{"compound": "Zr5CuSb3", "space_group": "P63/mcm", "method": "r²SCAN+rVV10", "elongation ratio of the Wulff shape": 1.11, "flatness of the equilibrium crystal shape": 1, "area fraction of the dominant facet family in the Wulff shape [%]": 53, "average surface energy γ_avg of the Wulff particle [J m⁻²]": 1.589, "E_f of a 5 nm nanoparticle [eV per atom]": -0.540, "Wulff crystal sphericity": 0.93}
{"compound": "Sn3SrS4", "space_group": "Pm", "method": "r²SCAN+rVV10", "E above hull [meV/atom]": 39, "cohesive energy Ec [eV per atom]": 4.06, "mass per unit volume [g/cm3]": 4.84, "SOC-corrected formation energy [eV per atom]": -0.970}